V6O13 (space group Cm, monoclinic) was studied in HSE, where its calculated Eg (one spin channel) equals 3.67 eV.
Within HSE, Sr2InHfO6 (space group P21/c, monoclinic) is found to have a calculated Eg (one spin channel) of 6.00 eV.
Cs4KPu3Cl12 (space group Im-3m, cubic) was studied in HSE, where its calculated Eg (one spin channel) equals 6.41 eV.
Within HSE, Ni2FeO4 (space group Fd-3m, cubic) is found to have a calculated Eg (one spin channel) of 5.04 eV.